DFT results

formula	symmetry	method	computed band gap [eV]
trigonal TaTiLaO₆	No. 149	HSE06	5.18